Calculated properties

According to derived from HSE06, and from the study of doping limits (r2SCAN, against HSE06's band edges), defect chalcopyrite zinc aluminum telluride has a Fermi energy range ΔEF between the two doping limits of 1.35 eV.